Simulation summary

KLiCdTe2 (I-4m2)
functional: PET-OMAD-S (machine-learned potential)
lowest Γ-point phonon frequency excluding acoustic modes (imaginary reported as negative): 58.82 1/cm
κl,avg (300 K): 0.637 W/mK
lattice thermal conductivity perpendicular to the c axis at room temperature: 0.737 W/mK
phonon thermal conductivity along the c-axis at room temperature: 0.438 W/mK
average κL at room temperature (isotopically pure): 0.646 W/mK

AlB2-type vanadium diboride
functional: vdW-DF-cx+SOC
density of states N(E) averaged over approximately EF ± 0.4 eV: 0.389 states/eV per atom

NbIr8 (I4/mmm)
functional: r²SCAN
intraband plasma frequency: 5.63 eV
root-mean-square Fermi velocity: 4.86 ×10⁵ m/s
figure of merit ρ0λ: 8.54 ×10⁻¹⁶ Ω m²
smallest principal plasma frequency: 5.28 eV
ωp,max: 6.29 eV
figure of merit ρλ along the optimal transport axis: 6.77 ×10⁻¹⁶ Ω m²

NdCo9Ga4 (I4/mcm)
functional: r²SCAN
nearest-neighbour spacing d(Co–Co): 2.34 Å
Co–Ga nearest-neighbor distance: 2.41 Å
Nd–Ga nearest-neighbor distance: 3.27 Å

Ta2Se3(10-1)/Bi(01-12) interface
functional: r2SCAN+rVV10
separation work: 0.48 J/m2
minimum atom–atom distance between film and substrate: 3.26 Å
work function of Ta2Se3 minus that of Bi: 0.61 eV

TlBS2 (R-3m)
functional: r2SCAN+rVV10
ρ: 5.66 g/cm^3
E_compound − E_competing phases: -30 meV per atom
atomisation energy per atom: 4.26 eV/atom

orthorhombic cesium lead bromide (Pnma), at the r2SCAN+rVV10 geometry
functional: PBE0
computed band-gap energy: 3.27 eV

Cu2MgIn2S5 (Cm)
functional: r²SCAN
band center ε_3p − E_VBM of occupied S states: -4.05 eV

Al2BiSb (I-42d)
functional: r2SCAN+SOC
remark: The undoped crystal's own electrons and holes change the coefficient by 10 μV/K or more up to 10¹⁸ per cm³ at 900 K, and the second set's often at heavier doping and lower temperature too. Those values hang on the gap, and on giving electrons and holes the same relaxation time. r2SCAN usually makes a gap too narrow. HSE06 gives these bands a gap of 0.86 eV
electrical conductivity per relaxation time σ/τ of the undoped material at 600 K: 0.0028 ×10¹⁸ per Ω m s
electrical conductivity per relaxation time σ/τ of the undoped material at 900 K: 0.072 ×10¹⁸ per Ω m s

TlF (P4/nmm), at 1 GPa
functional: DFT-LDA
remark: without LO-TO splitting
highest Γ-point phonon frequency: 242 1/cm

Zr2MnIr2CuAl2 (P-4m2)
functional: MACE-MPA-0 (machine-learned potential)
isotropic shear modulus μ (Hill approximation): 48.04 GPa
Young's modulus (Voigt–Reuss–Hill average): 130.4 GPa
C11: 241.8 GPa
C12: 79.66 GPa
C13: 134.7 GPa
C33: 189.7 GPa

HfZr3O8 (P1), Zr vacancy, site 1a at 0.0 0.5 0.56
functional: r2SCAN with HSE06 band edges
unpaired electron count at charge +2: 0.00
unpaired electron count at charge +1: 1
unpaired electron count at charge 0: 0.00
unpaired electron count at charge -1: 1
unpaired electron count at charge -2: 0.00
unpaired electron count at charge -4: 0.00